DFT results

r2SCAN+rVV10 gives a BaZrO3 (100)/TiC (100) stack (remark: an idealized interface; this method failed its lab check) an inverse interface capacitance 1/C_i (ions frozen) of 0.2 m²/F and a ΔEOT (frozen ions) of 0.1 Å.
r2SCAN+rVV10 predicts that Pca21 HfO2(110) on Pm-3m FeCo(110) (remark: an idealized interface; this method failed its lab check) has an inverse interface capacitance 1/C_i (ions frozen) of -0.4 m²/F and a ΔEOT (frozen ions) of -0.1 Å.
r2SCAN+rVV10 gives amorphous Ge3N4 on Ge(001), slab 1 of 3 (remark: an idealized interface; not checked against measurements) an inverse interface capacitance 1/C_i (ions frozen) of 1.1 m²/F and a ΔEOT (frozen ions) of 0.4 Å.